DFT results

Within PBEsol+DMFT, the cobalt zinc gallium silicide Co6ZnGaSi4 (P6/mmm) is found to have a Sommerfeld coefficient γ of 33.32 mJ/(mol K²).
Within r2SCAN, La6Mg5Ga (Cmmm) is found to have a formation energy relative to the convex hull of 19 meV atom⁻¹, a cohesive energy of 3.12 eV per atom, a density of states at the Fermi energy of 0.97 per eV per atom, a bare Sommerfeld coefficient of 27.5 mJ/(mol K²) and a theoretical density of 4.64 g/cc.